We ran an independent-particle absorption spectrum (r2SCAN+rVV10, shifted to HSE06's gap) on tetragonal BeLiP (space group P4/nmm, #129) and found that its maximum theoretical power conversion efficiency (PCE) of a solar absorber layer 100 nm thick is 1.2 %, its birefringence (λ = 589 nm) is 0.148, its 589 nm refractive index is 3.02 and its computed optical absorption edge minus bandgap is 1.27 eV. When tetragonal NaPZn (space group P4/nmm, #129) is calculated with an independent-particle absorption spectrum (r2SCAN+rVV10, shifted to HSE06's gap), the maximum theoretical power conversion efficiency (PCE) of a solar absorber layer 100 nm thick is 6.2 %, the birefringence (λ = 589 nm) is 0.228, the 589 nm refractive index is 3.10 and the computed optical absorption edge minus bandgap is 0.54 eV.